potassium calcium bromide (KCaBr₃) (#63) | r2SCAN | unit cell volume (Z = 4) 645.8 Å³ | volume per atom 32.29 Å³
ScMn₃O₆ (#2) | r2SCAN | cell volume V 433.6 Å³ | number of atoms in the cell 40 | volume per atom 10.84 Å³
MgNb2Pt4Zn (R-3m) | r²SCAN+SOC | volume of the unit cell (hexagonal axes) 385.6 Å³ | number of formula units Z 3
In₂SeS₂ (#160) | r²SCAN+rVV10 | volume of the unit cell (hexagonal axes, Z = 3) 376.6 Å³ | volume per atom 25.11 Å³
Au3Ge (Imm2) | r2SCAN | unit cell volume (8 atoms) 148.4 Å³
InPS4 (I-4) | revPBE+D3 | volume of the conventional unit cell (12 atoms) 274.7 Å³ | volume per atom 22.89 Å³
CrAuS₂ (#166) | PET-OMat-S (machine-learned potential) | unit cell volume (hexagonal axes, Z = 3) 232.5 Å³ | volume per atom 19.37 Å³
Pd₂Nb (#12) | r2SCAN | unit-cell volume 93.42 Å³ | number of formula units Z 2